First-principles data

formula & space group & functional & result \\
\hline
La4Rh7As6 & Im-3m & r2SCAN meta-GGA & conventional cell volume (34 atoms) 640.9 Å³; volume per atom 18.85 Å³ \\
NbCo$_{4}$Al & F$\bar{4}$3m & HSE06 hybrid DFT & unit cell volume 281.0 Å³; number of formula units Z 4 \\
Ba₂CuTaTe₅ & No. 6 & r2SCAN meta-GGA & volume of the unit cell (72 atoms) 2498 Å³ \\
PbCd$_{2}$SSe$_{2}$ & Cm & DFT (PBEsol) & unit cell volume (12 atoms) 358.9 Å³ \\
CuCoS$_{2}$ & R$\bar{3}$m & r2SCAN+rVV10 & unit cell volume (hexagonal axes) 190.4 Å³; number of formula units Z 3 \\
GeS$_{2}$ & Fd$\bar{3}$m & r2SCAN+rVV10 & unit cell volume 925.0 Å³; number of atoms in the cell 48 \\
ZrWSnS$_{6}$ & Cm & rev-vdW-DF2 & unit-cell volume 382.7 Å³; number of atoms in the cell 18 \\
fluorite-type Al$_{2}$Cu & - & DFT (PBE) & volume of the unit cell (Z = 4) 196.2 Å³ \\
SnPb5C2 & I-4 & DFT (PBEsol) & unit cell volume 435.5 Å³; number of formula units Z 2 \\
TlCdO$_{2}$F & R$\bar{3}$m & rev-vdW-DF2 & conventional cell volume (hexagonal axes) 454.8 Å³; number of formula units Z 6 \\
MoF$_{3}$ & Cmmm & r2SCAN+U & unit-cell volume (Z = 4) 291.8 Å³ \\
Zr4CN3 & C2/m & vdW-DF-cx & unit-cell volume 195.1 Å³; number of formula units Z 2 \\